First-principles data

- BaIrSiO$_6$ (space group P312, No. 149), [11-20] axis strained uniaxially by +1%: r²SCAN total magnetic moment per atom 0.32 μB per atom